Formula & Space group & System & Functional & Remark & Result \\
\hline
KNO3 & R3m & - & DFT-r2SCAN & - & in-plane electron effective mass m*$_{ab}$ 2.2 m_0; electron effective mass along [001] 7.9 m_0 \\
tetragonal Bi$_{2}$TmO$_{4}$Br & No. 123 & free carriers (electrons) & DFT-HSE06 & - & highest power factor normalised by the relaxation time at 300 K 2.3 ×10¹⁰ W/(m K² s); highest power factor normalised by the relaxation time at 600 K 6.3 ×10¹⁰ W/(m K² s); highest power factor normalised by the relaxation time at 900 K 11 ×10¹⁰ W/(m K² s) \\
cobalt monosilicide (111) [P2$_{1}$3] on a zinc oxide (10-10) [P6$_{3}$mc] substrate & - & - & r2SCAN+rVV10 & this method failed a lab check: work of separation & work of interfacial separation 2.34 J m-2 \\
monoclinic ZnTlKCl$_{4}$ & No. 11 & - & r2SCAN+rVV10 & - & ⟨V$_{Bader}$⟩(K) 20.9 Å³; ⟨V$_{Bader}$⟩(Tl) 31.5 Å³; ⟨V$_{Bader}$⟩(Zn) 12.0 Å³; ⟨V$_{Bader}$⟩(Cl) 32.1 Å³ \\
triclinic Al$_{2}$SeSBr$_{2}$ & No. 2 & - & HSE06+D3 & without LO-TO splitting & highest Γ-point phonon frequency 504 cm-1 \\
orthorhombic Ra$_{3}$Li$_{4}$P$_{4}$ & No. 71 & - & r2SCAN shifted to the HSE06 gap & - & computed blueshift of the absorption onset from the bandgap 0.79 eV; photon energy at which the direct absorption coefficient reaches 10 μm⁻¹ 2.84 eV; α at 589 nm (direct transitions only) 4.7 per μm; ideal solar cell efficiency η (thickness L = 0.5 μm, direct absorption) 16.8 % \\
Ba2Nd2Cu2Ti2O11 & P4/mmm & (101) surface, ending in half a plane of Nd over CuO2 & DFT-r2SCAN & 4f levels left out & azimuthally averaged tensile surface stress 1.5 N/m \\
gallium nitride (10-10) [P6$_{3}$mc]/Ba$_{4}$As$_{2}$O(001) [I4/mmm] stack & - & - & r2SCAN+rVV10 with HSE06 band edges & - & valence-band edge of GaN above that of Ba$_{4}$As$_{2}$O -1.03 eV; conduction-band edge of GaN above that of Ba$_{4}$As$_{2}$O 1.03 eV \\